compound	space group	system	theory	result	experimental value
rhombohedral KTlI2	R3m	+4.5% uniaxial strain along [11-20], other dimensions held	DFT-PBEsol	lowest zone-centre optic mode frequency (negative when imaginary) 36.00 1/cm; relative permittivity εr (electronic contribution, averaged over directions) 4.005; long-wavelength refractive index n∞ averaged over polarisation directions 2.001	-
tetragonal ZnMnTeO6	P4_2nm	-	r2SCAN+U	shear elastic modulus 100 GPa; E-modulus 257 GPa	-
Ti2Fe	Fd-3m	-	DFT-PBEsol	N(E) within ~0.4 eV of EF 1.149 states/eV per atom	-
tetragonal Rh2CdIn	P4/mmm	-	DFT-PBEsol	lowest zone-centre optic mode frequency (negative when imaginary) 135.1 1/cm	-
Ba2Cu3AgSb4	P-4m2	-	r2SCAN+rVV10	E_form -0.56 eV atom⁻¹	-
monoclinic Ge2TeSe6	C2/m	-	r2SCAN+rVV10	volume 24.6 Å³/atom	-
monoclinic Y8C4O3	C2/m	-	DFT (r2SCAN)	absorption cross section per unit volume of a small sphere in water from 400 to 700 nm 19 μm²/μm³; absorption cross section per unit volume of a small sphere in water from 700 to 1350 nm 8.7 μm²/μm³	-
zircon-type PbThV2O8	I-4m2	-	r2SCAN + spin-orbit coupling	SOC-induced valence-band spin splitting 31 meV; conduction band spin-splitting energy 0.00 meV	-
orthorhombic Sr3BiAs	Pmmn	n-type conduction	HSE06 + spin-orbit coupling	(PF/τ)_max (300 K) 13 ×10¹⁰ W/(m K² s); (PF/τ)_max (600 K) 34 ×10¹⁰ W/(m K² s); (PF/τ)_max (900 K) 51 ×10¹⁰ W/(m K² s)	-
triclinic Pb2P2O7	P-1	-	DFT (r2SCAN)	C24 8.9 GPa; C25 9.4 GPa; C26 -0.6 GPa; C34 -0.6 GPa; C35 16.8 GPa; C36 1.1 GPa	-
monoclinic Sn2OF2	P2_1/m	119Sn Mössbauer parameters	r2SCAN+rVV10	mean isomer shift δ with respect to CaSnO3 or SnO2 3.09 mm/s	-
monoclinic C18H14N2O4Zn	C2/c	-	r2SCAN+rVV10	C11 20.3 GPa; C12 11.6 GPa; C13 9.2 GPa; C22 15.9 GPa; C23 6.1 GPa; C33 10.5 GPa	-
orthorhombic CuZnSnO4	Imma	-	r2SCAN shifted to the HSE06 gap	E_onset (direct absorption, α = 1/μm) 3.17 eV; calculated energy difference ΔE (absorption onset minus band gap) 0.22 eV; E_onset (direct absorption, α = 10/μm) 3.57 eV; direct absorption coefficient at 589 nm 0.00 per μm; maximum theoretical PV efficiency for a 0.5-micrometer-thick absorber (direct absorption only) 2.9 %	-
tetragonal SrInAlTe4	P4/nbm	at 600 K	r2SCAN+rVV10	lattice thermal conductivity κL of an individual 100 nm crystallite along the a axis 0.60 W/(m·K); intragrain lattice thermal conductivity along b for a grain size of 100 nm 0.60 W/(m·K); lattice thermal conductivity along the c axis within a single 100 nm grain 0.93 W/(m·K)	-
orthorhombic ScRuB4	Pbam	-	DFT (r2SCAN)	Sc 3d contribution to N(EF) in states per eV per Sc atom 0.19; Ru 4d contribution to N(EF) in states per eV per Ru atom 0.41; B 2p contribution to N(EF) in states per eV per B atom 0.079	-
Gd2Al	Pnma	-	DFT (r2SCAN)	DOS(EF) 0.78 per eV per atom	-
monoclinic Na2PtCl6	P2_1/c	-	DFT (r2SCAN)	convex hull distance ΔE_hull 0.0 meV/atom; cohesive energy per atom 3.06 eV atom⁻¹; volumetric mass density 3.57 g/cc; ΔEf with SOC -1.334 eV atom⁻¹	Na2PtCl6 (phase not stated): formation enthalpy -1126 kJ/mol, or -1.297 eV/atom (298 K)
rhombohedral KGdNb6Cl18	R3	-	r2SCAN+rVV10	site-resolved magnetic moment (Gd) 6.94 μ_B	-
monoclinic K2HgSnI4	C2/m	-	hybrid DFT (HSE06)	calculated energy gap 2.60 eV	-
B11 ZrAg	P4/nmm	-	DFT (r2SCAN)	298 K rms displacement ⟨u_c²⟩^(1/2) of zirconium atoms 0.074 Å; Zr RMS displacement ⊥ c at 298 K 0.075 Å; 298 K rms displacement ⟨u_c²⟩^(1/2) of silver atoms 0.086 Å; Ag RMS displacement ⊥ c at 298 K 0.093 Å	-
C14H6CaCuN2O8	P21/c	-	r2SCAN+rVV10 shifted to the HSE06 gap	refractive index n for 589 nm light polarised at 49° to the c axis 1.51; refractive index nb at 589 nm 1.95; n(589 nm) at 34° from the a axis 1.98	-
FrMnAtO6	P312	-	hybrid DFT (HSE06)	calculated Eg (direct) 2.61 eV; calculated band gap with SOC 2.58 eV	-
LiTl2SrI5	Cmc21	-	r2SCAN+rVV10	6s orbital population per Tl atom (occupied states) 2.0; barycentre of the filled part of the Tl 6s band referenced to the valence band edge Ev -3.97 eV; 6p orbital population per Tl atom (occupied states) 0.9; 5p orbital population per I atom (occupied states) 5.5; barycentre of the filled part of the I 5p band referenced to the valence band edge Ev -1.48 eV	-
orthorhombic Ca3Cu3Ga8	Immm	-	DFT (r2SCAN)	reflectance at 450 nm 59 %; reflectance at 550 nm 59 %; reflectance at 633 nm 58 %; reflectance at 650 nm 59 %	-